We ran r²SCAN+rVV10 on RuCl2F [Immm] and found that its net magnetization is 0.2 μ_B/atom.